Calculated properties

amorphous Si64B36 oxide by r2SCAN+rVV10 (remark: a learned potential made the glass) => S_vib(300 K) 1.68 k_B per atom, ZPVE 113 meV per atom